First-principles data

Compound & Symmetry & Theory & Result \\
\hline
orthorhombic La1 Lu1 O3 & Pnma, no. 62 & GGA-PBEsol & unit cell volume 287.4 Å³; number of formula units Z 4 \\
orthorhombic Mn3 Ni4 Pt1 & Cmmm, no. 65 & MACE-MPA-0 (machine-learned potential) & unit cell volume 202.0 Å³; number of formula units Z 2 \\
monoclinic Ce1 Cs1 Ge1 S4 & P2₁/m, no. 11 & r2SCAN+rVV10 & unit cell volume (Z = 2) 393.3 Å³ \\
orthorhombic Pa1 Pt2 Y1 & Pmma, no. 51 & r²SCAN & unit cell volume 177.5 Å³; number of formula units Z 2; volume per atom 22.19 Å³ \\
rhombohedral F6 Ga1 Tl1 & R-3, no. 148 & r²SCAN & unit cell volume (hexagonal axes, 24 atoms) 319.7 Å³; volume per atom 13.32 Å³ \\
tetragonal Ir1 Ti5 & P4/mmm, no. 123 & PET-OMat-S (machine-learned potential) & unit cell volume (6 atoms) 99.05 Å³; volume per atom 16.51 Å³ \\
orthorhombic Co2 Cu1 Ni1 & Pmm2, no. 25 & MACE-MPA-0 (machine-learned potential) & unit cell volume 44.61 Å³; number of atoms in the cell 4 \\
orthorhombic B2 N3 Sc1 & Fmm2, no. 42 & r2SCAN+rVV10 & unit cell volume 236.9 Å³; number of formula units Z 4; volume per atom 9.873 Å³ \\
SnP3 & R-3m & GGA-PBEsol & unit cell volume (hexagonal axes) 483.5 Å³; number of formula units Z 6 \\
tetragonal Co1 Ir2 Ni1 O6 & I4₁/amd, no. 141 & r2SCAN+U & unit cell volume 928.8 Å³; number of formula units Z 8 \\
orthorhombic Fe1 Ni2 & Cmcm, no. 63 & GGA-PBE & unit cell volume (12 atoms) 134.1 Å³; volume per atom 11.18 Å³ \\
cubic Ga1 Ru2 V1 & Pm-3m, no. 221 & PET-MAD-S 1.6 (machine-learned potential) & unit cell volume 215.1 Å³; number of atoms in the cell 16; volume per atom 13.44 Å³ \\
trigonal Cr1 Cu1 S2 & P3m1, no. 156 & r²SCAN & unit cell volume (4 atoms) 65.40 Å³; volume per atom 16.35 Å³ \\
monoclinic Se4 Sn1 W1 & P2/m, no. 10 & r2SCAN+rVV10 & unit cell volume 144.8 Å³; number of formula units Z 1 \\
SnCSi2O8 & P3m1 & SevenNet-l3i5 (machine-learned potential) & unit cell volume 213.3 Å³; number of formula units Z 1 \\
monoclinic Cu2 Sn1 Te3 & Cm, no. 8 & PET-MAD-S 1.6 (machine-learned potential) & unit cell volume (Z = 2) 344.9 Å³ \\